Task: estimate the r2SCAN result for tetragonal FeNi₆Pt (P4/mmm).
Answer: logarithmic derivative of the magnetic moment with respect to volume 0.68 and bulk modulus (K) 217 GPa

Q: What does PET-OMat-S (machine-learned potential) give for cubic Mn₂CoSn (F4̄3m)?
A: The minimum optical phonon frequency ω_min at the Γ point (imaginary modes negative) is 168.8 1/cm.

Task: estimate the r2SCAN result for the (010) orthorhombic Rb₂SiP₂ surface (Ibam).
Answer: surface IP 2.12 eV

Task: estimate the r2SCAN+rVV10 result for triclinic C₈H₁₀N₄NiO₆S₂ (P1̄).
Answer: first moment of the normalized nickel partial phonon density of states 180 1/cm, first moment of the normalized carbon partial phonon density of states 915 1/cm, first moment of the normalized oxygen partial phonon density of states 473 1/cm, first moment of the normalized nitrogen partial phonon density of states 771 1/cm, first moment of the normalized hydrogen partial phonon density of states 1691 1/cm and first moment of the normalized sulfur partial phonon density of states 269 1/cm

Task: estimate the HSE06 result for Zn on P's site in Sr2ZnP2 (Cmc21) (site 4a at 0 0.17 0.72) (remark: further charges may be stable).
Answer: transition level ε(1-/2-) measured from the VBM 1.49 eV and transition level ε(1-/2-) measured down from the CBM 0.05 eV

Task: estimate the r2SCAN+U result for Va_O× in monoclinic La₂FeGaO₆ (P2₁/c).
Answer: change in total cell magnetization due to one vacancy 0.00 Bohr magnetons

Task: estimate the r2SCAN result for PbCd(CO3)2 (R-3).
Answer: average atomic basin volume of lead from Bader analysis 21.7 Å³, average atomic basin volume of cadmium from Bader analysis 14.3 Å³, average atomic basin volume of carbon from Bader analysis 3.4 Å³ and average atomic basin volume of oxygen from Bader analysis 14.6 Å³

Task: estimate the PBEsol result for trigonal SrCaCu₂As₂ (P3̄m1) (-0.75% [0001] uniaxial strain).
Answer: cell volume per atom 20.3 Å3/atom

Task: estimate the PET-OMat-S (machine-learned potential) result for triclinic Lu₅Sc₃C₆ (P1).
Answer: Voigt–Reuss–Hill shear modulus 47.86 GPa, isotropic Young's modulus in the Voigt–Reuss–Hill (VRH) scheme 122.3 GPa, highest zone-center phonon frequency of the computed cell 574.9 1/cm, E_mix (ref. Sc₄C₃ and Lu₄C₃, both I4̄3d) 9.841 meV/atom, ν_H 0.278 and polycrystalline longitudinal elastic wave velocity v_l 4.296 km/s

Q: What does r2SCAN give for cubic WMo (Fd3̄m)?
A: The energy below which phonons contribute half of the electrical resistivity at 77 K is 20 meV.

Task: estimate the LDA result for the (110) tetragonal Ta₅W₄Cu surface (P4/mmm) (t_film = 4.5 Å).
Answer: calculated electronic band gap 0.00 eV

Task: estimate the r2SCAN+rVV10 result for monoclinic Rb₂CaCu₂Cl₆ (C2/m).
Answer: energy above the convex hull 46 meV/atom, cohesive energy E_c 3.64 eV per atom and density ρ 3.08 g/cm3

Task: estimate the r2SCAN+rVV10 result for monoclinic In₄GaS₆ (Cc).
Answer: calculated electronic band gap 0.00 eV

Q: What does r2SCAN give for cubic EuBe₁₃ (Fm3̄c)?
A: The magnetization M is 0.50 μB per atom.

Task: estimate the r2SCAN result for tetragonal NaZn₂AlO₄ (I4̄2m).
Answer: formation energy from the elements -2.23 eV per atom

Task: estimate the r2SCAN+rVV10 result for monoclinic La₃IrNSe (P2₁/m).
Answer: abs. cross section per particle volume (small sphere in water, 400–700 nm) 8.0 μm²/μm³ and abs. cross section per particle volume (small sphere in water, 700–1350 nm) 5.5 μm²/μm³

Task: estimate the r2SCAN result for AgPdTe (P4/nmm).
Answer: unscreened Drude ħω_p 4.50 eV, smallest eigenvalue of the unscreened plasma frequency tensor 4.34 eV, position of the lowest plasmon resonance 1.71 eV, transparency window width above the plasmon energy 0.00 eV, solar absorptance α_s (opaque) 51 % and T_vis of a 10 nm film 56 %

Q: What does r2SCAN+SOC give for chalcopyrite Ga₂AsP?
A: The Seebeck coefficient S of the undoped material at 900 K is -350 uV/K.

Q: What does r2SCAN with HSE06 band edges give for Br_Se in rhombohedral LiTbSe₂ (R3̄m) (under the most favorable growth conditions for the defect) (remark: further charges may be stable)?
A: The formation energy (E_F = E_g/2) is -0.51 eV.

Task: estimate the r2SCAN result for cubic Ba₂PdAmO₆ (Fm3̄m).
Answer: magnetization M 0.50 μB per atom

Q: What does r2SCAN+U+rVV10 give for tetragonal MnInBr₂F (P4/mmm)?
A: The cell volume per atom is 23.9 Å3/atom.

Q: What does r2SCAN+rVV10 give for the WSi₂(110)–Zn(0001) interface?
A: The work of separation (WoS) is 2.05 J/m2, the min(W_sep, 2γ_metal) is 1.15 J/m2, the equilibrium contact angle is 0 ° and the interfacial distance is 2.43 Å.

Task: estimate the LDA result for tetragonal copper(II) metaarsenite (P4₂/mbc) (remark: from a calculation that gave no moduli).
Answer: single-crystal elastic constant C11 39.8 GPa, single-crystal elastic constant C12 37.8 GPa, single-crystal elastic constant C13 22.8 GPa, single-crystal elastic constant C33 149 GPa, single-crystal elastic constant C44 0.0 GPa and single-crystal elastic constant C66 28.1 GPa

Task: estimate the r2SCAN+U+rVV10 shifted to the HSE06 gap result for monoclinic cobalt(III) fluoride (C2/m).
Answer: threshold energy for direct absorption of 1 per micrometer 4.25 eV, calculated E_onset − E_g 0.05 eV, threshold energy for direct absorption of 10 per micrometer 4.43 eV, direct-transition absorption coefficient α(589 nm) 0.00 per μm and η_max of an ideal 0.5 μm thick solar cell (direct transitions only) 0.0 %